Calculated properties

| compound | symmetry | system | functional | remark | result |
|---|---|---|---|---|---|
| In0.75Al0.25N | P63mc | random alloy | HSE06 | - | calculated band-gap energy (incl. SOC) 1.52 eV; calculated bowing parameter b of the energy gap 2.05 eV |
| hexagonal ScAgZn$_{6}$ | P-6m2 | - | r2SCAN | elastically unstable | second-order elastic constant C$_{11}$ 46.4 GPa; second-order elastic constant C$_{12}$ 145 GPa; second-order elastic constant C$_{13}$ 59.2 GPa; second-order elastic constant C$_{33}$ 178 GPa; second-order elastic constant C$_{44}$ 45.0 GPa |
| KPt2S3 | R-3m | Br on S's site | r²SCAN with HSE06 band edges | - | full width at half maximum of the emission band at 300 K for hole capture at charge 0 0.39 eV |
| a-SiN$_{1.083}$ (mass density 2.539 g cm⁻³) | - | - | r²SCAN+rVV10 | a learned potential made the glass; this method failed its lab check; its conductivities tend to be low | Allen–Feldman κ at 100 K 0.426 W/(m K); Allen–Feldman κ at 150 K 0.667 W/(m K); Allen–Feldman κ at 200 K 0.845 W/(m K); Allen–Feldman κ at 250 K 0.974 W/(m K); Allen–Feldman κ at 400 K 1.19 W/(m K); Allen–Feldman κ at 500 K 1.26 W/(m K) |
| monoclinic Mg$_{3}$CdHg$_{2}$S$_{6}$ | C2/m | - | LDA | - | cell volume per atom 22.8 Å^3/atom |
| rhombohedral MnIrS$_{3}$ | R-3 | - | HSE06 | - | calculated E$_{gap}$ 0.00 eV |
| trigonal Mg$_{2}$In$_{2}$SeS$_{4}$ | P-3m1 | - | rev-vdW-DF2 | - | density 3.86 g/cm³; ΔE vs. competing phases 47 meV per atom |
| tetragonal La$_{2}$Sb (100) surface | I4/mmm | 9.1 Å slab | r2SCAN | - | average DOS within approximately ±0.2 eV of the Fermi level 1.248 states/eV per atom |
| tetragonal Cs$_{5}$Br$_{4}$F | I4 | - | r²SCAN + spin-orbit coupling | - | spin splitting of the valence band 0.00 meV; conduction-band spin splitting 0.00 meV |
| trigonal FeIr$_{2}$ | P-3m1 | - | r²SCAN + spin-orbit coupling | - | orbital magnetic moment of iron with spins along c 0.078 μ_B |
| rhombohedral Ga$_{7}$As$_{6}$Sb | R3m | +2% isotropic strain within the (0001) plane | r2SCAN | - | a 4.137 Å; cell length c 68.99 Å; density 5.160 g/cm³; average nearest-neighbor distance 2.470 Å; d$_{min}$(As–first shell) 2.449 Å; d$_{max}$ from As to its first coordination shell 2.511 Å |
| triclinic manganese(III) carbonate | P1 | - | r²SCAN+U | - | ΔE$_{hull}$ 70 meV per atom; density 2.66 g/cm³ |